Task: estimate the r2SCAN meta-GGA result for Tl₇SbH₁₂ in Pm.
Answer: mean Bader basin volume V_Bader of Tl 36.2 Å³, mean Bader basin volume V_Bader of Sb 33.3 Å³ and mean Bader basin volume V_Bader of H 11.0 Å³

Task: estimate the PET-OMAD-S (machine-learned potential) result for SiC in I212121.
Answer: Debye temperature from elastic wave velocities 948.5 K
Experiment gives SiC (3C, F-43m) a Debye temperature of 1200 K (300 K).